CdIn2GeN4 (space group I-42m, no. 121), Te_N center by a hydrogen-like model (on r2SCAN's band mass) (remark: a hydrogen-like estimate) => depth of the defect donor level from the conduction band edge (HSE06 hybrid functional) 0.01 eV, depth of the deepest CTL from the closest band edge (HSE06 hybrid functional) 0.01 eV